First-principles data

[HSE06] alpha-bismuth tetratitanate, point defect Nb_Ti, 8f (0.05, 0.25, 0.64) (remark: further charges may be stable): E(+1/-1) - E_VBM = 3.51 eV, E_CBM - E(+1/-1) = 0.09 eV
[HSE06] Al3NO3 (#166), point defect C_O (remark: further charges may be stable): E(+4/+3) - E_VBM = 0.49 eV, E_CBM - E(+4/+3) = 5.36 eV, E(+3/+2) - E_VBM = 0.94 eV, E_CBM - E(+3/+2) = 4.91 eV, E(+2/+1) - E_VBM = 1.19 eV, E_CBM - E(+2/+1) = 4.66 eV
[HSE06] ordered Hf0.5Zr0.5O2 (#7), Y_Hf–Sr_Hf pair, ordered alloy phase (remark: the host may rearrange around Sr_Hf–Y_Hf(+1)): E(+1/0) - E_VBM = 0.66 eV, E_CBM - E(+1/0) = 4.92 eV
[PBE0] monoclinic zirconia, V_O–Ta_Zr pair: E(+3/+2) - E_VBM = 3.79 eV, E(+2/+1) - E_VBM = 4.00 eV, E(+1/0) - E_VBM = 4.75 eV, E(0/-1) - E_VBM = 5.27 eV, E(-1/-3) - E_VBM = 5.57 eV
[r2SCAN+rVV10 with HSE06 band edges] S2Sb (#12), point defect V_Sb, site multiplicity 4, Wyckoff letter i, coordinates 0.12, 0, 0.41: E(+1/-1) - E_VBM = 0.61 eV, E_CBM - E(+1/-1) = 1.11 eV
[HSE06] weberite-type calcium pyroantimonate, point defect Sb_Ca, 4a site at (0, 0, 0): E(+3/+1) - E_VBM = 1.60 eV, E_CBM - E(+3/+1) = 2.18 eV
[HSE06] ferroelectric orthorhombic hafnium oxide, H_i–Ti_Hf pair: E(+2/+1) - E_VBM = 0.48 eV, E_CBM - E(+2/+1) = 5.60 eV, E(+1/0) - E_VBM = 3.39 eV, E_CBM - E(+1/0) = 2.70 eV, E(0/-2) - E_VBM = 4.33 eV, E_CBM - E(0/-2) = 1.76 eV
[HSE06] h-BN (P63/mmc), vacancy of B next to a vacancy of N (remark: the host may rearrange around v_B–v_N(+1)): E(+1/0) - E_VBM = 0.50 eV, E_CBM - E(+1/0) = 5.05 eV
[HSE06] ordered Hf0.875Zr0.125O2 (#1), point defect Al_Zr: E(+1/-1) - E_VBM = 1.24 eV, E_CBM - E(+1/-1) = 4.67 eV
[r2SCAN+rVV10 with HSE06 band edges] AgAlCd2Te4 (#121), point defect Mg_Al: E(0/-1) - E_VBM = 0.07 eV, E_CBM - E(0/-1) = 1.76 eV
[HSE06] scheelite-type zirconium germanate, point defect V_Zr (remark: further charges may be stable): E(0/-4) - E_VBM = 1.94 eV, E_CBM - E(0/-4) = 3.84 eV
[HSE06] AsBaFZn (#129), point defect Pm_Ba (remark: 4f levels left out): E(+1/0) - E_VBM = 0.99 eV, E_CBM - E(+1/0) = 0.01 eV
[r2SCAN with HSE06 band edges] Br3Li6N (#73), point defect Br_i: E(+1/0) - E_VBM = 1.07 eV, E_CBM - E(+1/0) = 2.41 eV, E(0/-1) - E_VBM = 1.22 eV, E_CBM - E(0/-1) = 2.27 eV
[r2SCAN with HSE06 band edges] Al5As3S3 (Pmm2), S on Al's site, site 1a at 0 0 0: E(+1/0) - E_VBM = 0.75 eV, E_CBM - E(+1/0) = 1.56 eV, E(0/-1) - E_VBM = 1.21 eV, E_CBM - E(0/-1) = 1.10 eV, E(-1/-3) - E_VBM = 2.00 eV, E_CBM - E(-1/-3) = 0.31 eV
[HSE06] melt-quenched amorphous ScO (atomic ratio Sc:O = 40:60), holes trapped by the film itself, site-averaged (remark: this method failed its lab check; a learned potential made the glass): E(+2/+1) - E_VBM = 1.78 eV, E_CBM - E(+2/+1) = 3.71 eV, E(+1/0) - E_VBM = 0.90 eV, E_CBM - E(+1/0) = 4.59 eV, E(+2/0) - E_VBM = 1.34 eV, E_CBM - E(+2/0) = 4.15 eV
[HSE06] anatase titanium dioxide (#141), H_i–Mg_Ti pair (remark: the host may rearrange around Mg_Ti–H_i(+1)): E(+1/-1) - E_VBM = 1.01 eV, E_CBM - E(+1/-1) = 2.63 eV
[r2SCAN+rVV10 with HSE06 band edges] CdMg2S2Se (#36), point defect N_S: E(0/-1) - E_VBM = 0.87 eV, E_CBM - E(0/-1) = 2.57 eV
[DD-RSH-CAM] stibiocolumbite (NbO4Sb), point defect Nb_i: E(+5/+4) - E_VBM = 2.90 eV, E_CBM - E(+5/+4) = 1.40 eV, E(+4/0) - E_VBM = 3.05 eV, E_CBM - E(+4/0) = 1.25 eV, E(0/-1) - E_VBM = 3.52 eV, E_CBM - E(0/-1) = 0.77 eV
[HSE06] Hf3O8Sr2 (#12), point defect Nb_Hf, 4h site at (0, 0.26, 0.5): E(+1/0) - E_VBM = 3.91 eV, E_CBM - E(+1/0) = 2.04 eV, E(0/-1) - E_VBM = 4.78 eV, E_CBM - E(0/-1) = 1.17 eV, E(-1/-2) - E_VBM = 5.57 eV, E_CBM - E(-1/-2) = 0.38 eV
[PBE0] rutile GeO2 (P42/mnm), vacancy of O next to a vacancy of O: E(+2/+1) - E_VBM = 3.35 eV, E(+1/0) - E_VBM = 3.42 eV
[r2SCAN with HSE06 band edges] P14Sr3 (#14), point defect O_P, reduced coordinates (0.25, 0.0, 0.68), position 4e: E(-2/-3) - E_VBM = 2.27 eV, E_CBM - E(-2/-3) = 0.27 eV
[HSE06] alpha-vanadium pentoxide, point defect Si_V (remark: further charges may be stable): E(+2/+1) - E_VBM = 1.39 eV, E_CBM - E(+2/+1) = 1.99 eV, E(+1/0) - E_VBM = 1.80 eV, E_CBM - E(+1/0) = 1.57 eV, E(0/-1) - E_VBM = 2.16 eV, E_CBM - E(0/-1) = 1.21 eV
[HSE06] CdCu2S2Se2Si (#5), point defect V_Cu: E(0/-1) - E_VBM = 0.10 eV, E_CBM - E(0/-1) = 1.77 eV
[HSE06] SnSiSe3 (P21/c), P on Si's site: E(+1/-1) - E_VBM = 1.03 eV, E_CBM - E(+1/-1) = 1.18 eV
[r2SCAN with HSE06 band edges] Cu2HgSiSe2S2 (Fmm2), Cu vacancy: E(0/-1) - E_VBM = 0.04 eV, E_CBM - E(0/-1) = 1.28 eV
[HSE06] melt-quenched amorphous AlN (atomic ratio Al:N = 50:50), point defect V_N, site-averaged (remark: this method failed its lab check in oxides; a learned potential made the glass; the carrier often lies away from the defect): E(+1/-1) - E_VBM = 2.79 eV, E_CBM - E(+1/-1) = 0.72 eV
[HSE06] F4MoO2Rb2 (#40), point defect V_F, 8c site (0.07, 0.38, 0.74): E(+1/0) - E_VBM = 4.22 eV, E_CBM - E(+1/0) = 0.89 eV
[r2SCAN with HSE06 band edges] B-tantalum pentoxide (#15), point defect As_Ta: E(+1/0) - E_VBM = 0.84 eV, E_CBM - E(+1/0) = 3.85 eV, E(0/-2) - E_VBM = 3.04 eV, E_CBM - E(0/-2) = 1.66 eV
[HSE06] Al7FO16Sr6 (#122), point defect V_O, reduced coordinates (0.07, 0.19, 0.31), position 16e (remark: further charges may be stable): E(+2/0) - E_VBM = 4.46 eV, E_CBM - E(+2/0) = 0.81 eV
[DD-RSH-CAM] 6H-silicon carbide, point defect V_C, Wyck. 2b, frac. coords. 1/3 2/3 0.04 (remark: further charges may be stable): E(+2/+1) - E_VBM = 1.89 eV, E_CBM - E(+2/+1) = 1.25 eV, E(+1/0) - E_VBM = 2.01 eV, E_CBM - E(+1/0) = 1.13 eV, E(0/-2) - E_VBM = 3.02 eV, E_CBM - E(0/-2) = 0.12 eV
[PBE0] bixbyite indium oxide, Mo_In–C_O pair (remark: the host may rearrange around C_O–Mo_In(+8); C_O–Mo_In(+8) may not be converged; C_O–Mo_In(+6) has rearranged away from the named sites; C_O–Mo_In(+6) may not be converged; the host may rearrange around C_O–Mo_In(+6); a level of C_O–Mo_In may be missing): E(+8/+6) - E_VBM = 0.87 eV
[HSE06] BaLa2O4 (Fd-3m), interstitial H: E(+1/-1) - E_VBM = 3.49 eV, E_CBM - E(+1/-1) = 1.35 eV